{"formula": "9R-zinc(II) sulfide", "xc": "HSE06", "calculated smallest direct gap [eV]": 3.337, "measured": "ZnS (cubic, F-43m): band gap = 3.68 eV (298 K)"}
{"formula": "In3Ca4", "sg": "R-3, rhombohedral", "xc": "r2SCAN", "permittivity at 633 nm (ε1)": -8.1, "permittivity at 633 nm (ε2)": 14}
{"formula": "PbGeBr4", "sg": "C2/m, monoclinic", "xc": "LDA", "lowest optical phonon at the zone centre (negative if imaginary) [cm⁻¹]": 24.02}
{"formula": "Nb4Ti3Ba8O24", "sg": "P3m1, trigonal", "xc": "r2SCAN", "distance to the next valence band [eV]": 0.13}
{"formula": "wurtzite-derived magnesium germanium nitride", "case": "element: Mg", "xc": "PBEsol", "mean shielding of ²⁵Mg [ppm]": 475.2, "spread of ²⁵Mg's shielding between its sites [ppm]": 0}
{"formula": "MoFeGa", "sg": "P-62m", "case": "neutral Fe vacancy (next to 2 Fe, 6 Ga and 3 Mo), 27-atom cell", "xc": "optPBE-vdW", "density of states within about 0.4 eV of the Fermi level [states/eV per atom]": 0.696, "spin polarisation near the Fermi level [%]": 0.52, "net spin moment of the cell [μB]": 1.181, "largest spin moment on one atom [μB]": 0.377}
{"formula": "Ta2MnS6", "sg": "C2/m, monoclinic", "xc": "r2SCAN+rVV10", "elastic constant (C44) [GPa]": 41.1, "elastic constant (C55) [GPa]": 15.9, "elastic constant (C66) [GPa]": 11.5, "elastic constant (C15) [GPa]": 3.6, "elastic constant (C25) [GPa]": 2.3, "elastic constant (C35) [GPa]": 18.3}
{"formula": "ZnMg2Sb2", "sg": "Ibam, orthorhombic", "xc": "r2SCAN", "rms displacement at 298 K (Mg, a) [Å]": 0.141, "rms displacement at 298 K (Mg, b) [Å]": 0.143, "rms displacement at 298 K (Mg, c) [Å]": 0.148, "rms displacement at 298 K (Zn, a) [Å]": 0.126, "rms displacement at 298 K (Zn, b) [Å]": 0.147, "rms displacement at 298 K (Zn, c) [Å]": 0.152}
{"formula": "zincblende magnesium telluride", "xc": "Meep, on r2SCAN with the gap of HSE06", "wire grid's extinction ratio at 365 nm [dB]": 0.8, "wire grid's transmittance at 365 nm [%]": 96}
{"formula": "Hf3Ba2O8", "sg": "C2/m, monoclinic", "case": "Ba vacancy (V_Ba)", "xc": "r2SCAN with HSE06 band edges", "unpaired electrons (charge +4)": 0.00, "unpaired electrons (charge +3)": 1, "unpaired electrons (charge +2)": 0.00, "unpaired electrons (charge -1)": 1, "unpaired electrons (charge -2)": 0.00}
{"formula": "InAg2YS4", "sg": "Imma, orthorhombic", "xc": "r2SCAN", "volume [Å³ per atom]": 20.8}
{"formula": "CdPb3I8", "sg": "R-3m, rhombohedral", "xc": "r2SCAN+rVV10", "energy of formation [eV per atom]": -0.72}
{"formula": "CuAu(101) on a NbB(010) substrate", "xc": "r2SCAN+rVV10", "work of separation [J/m²]": 3.56, "work of adhesion (at most twice the metal's surface energy) [J/m²]": 2.81, "contact angle [degrees]": 0, "spacing [Å]": 2.21}
{"formula": "TaAgSrS4", "sg": "P2_1/m, monoclinic", "xc": "r2SCAN+rVV10", "field gradient Vzz (Ag) [×10²¹ V/m²]": -7.27, "field gradient's asymmetry (Ag)": 0.38, "field gradient Vzz (Sr) [×10²¹ V/m²]": -4.21, "field gradient's asymmetry (Sr)": 0.73, "quadrupole coupling size (Sr) [MHz]": 31.0, "highest NQR line (Sr) [MHz]": 4.94}
{"formula": "Zr3O3N2", "sg": "Cm, monoclinic", "xc": "r2SCAN", "remark": "signs depend on the cell's orientation", "ions' part of the Pockels coefficient (r23) [pm/V]": -1.87, "ions' part of the Pockels coefficient (r53) [pm/V]": 1.29, "ions' part of the Pockels coefficient (r31) [pm/V]": 0.68, "ions' part of the Pockels coefficient (r62) [pm/V]": -0.90, "ions' part of the Pockels coefficient (r11) [pm/V]": -0.90, "ions' part of the Pockels coefficient (r42) [pm/V]": -0.88}
{"formula": "Zr6ZnN3", "sg": "P2_1/m, monoclinic", "xc": "r2SCAN", "resistivity times mean free path along worst axis [×10⁻¹⁶ Ω m²]": 49.6}
{"formula": "CoFe3YB", "sg": "P6/mmm, hexagonal", "xc": "r2SCAN", "energy of formation [eV per atom]": -0.17}
{"formula": "LiZnSb", "sg": "F-43m", "case": "at 300 K", "xc": "r2SCAN", "frequency below which heat is carried (50%) [cm-1]": 54, "frequency below which heat is carried (90%) [cm-1]": 86}
{"formula": "ordered Sn0.625Si0.375", "sg": "Pm, monoclinic", "xc": "PBEsol", "volume [Å³ per atom]": 28.7}
{"formula": "Al2SnB2O6F2", "sg": "I4_1/amd, tetragonal", "xc": "r2SCAN", "electron Frohlich coupling": 4.19, "electron polaron binding [meV]": 275, "electron polaron mass [m_e]": 3.6, "hole Frohlich coupling": 9.43, "mean longitudinal polar phonon [meV]": 62}
{"formula": "CuSe3Br", "sg": "Pmna, orthorhombic", "xc": "r2SCAN", "energy above hull [meV/atom]": 17, "cohesive energy [eV/atom]": 2.75, "density [g/cm³]": 4.78}
{"formula": "TaAlBaO5", "sg": "C2/c, monoclinic", "case": "electrons in the conduction band", "xc": "HSE06+SOC", "Seebeck coefficient at 300 K (doping 1e+18 per cm³) [μV/K]": -712, "Seebeck coefficient at 300 K (doping 1e+19 per cm³) [μV/K]": -514, "Seebeck coefficient at 300 K (doping 1e+20 per cm³) [μV/K]": -316, "Seebeck coefficient at 300 K (doping 1e+21 per cm³) [μV/K]": -119}
{"formula": "I4/mmm ZrAl3(101) on Pnma MoO3(100)", "xc": "r2SCAN+rVV10", "shortest distance across [Å]": 1.74, "interface dipole [eV]": -2.31}
{"formula": "Sn2ZnPdSr", "sg": "P4/nmm, tetragonal", "xc": "r2SCAN", "states at Fermi level with spin-orbit coupling [per eV per atom]": 0.36}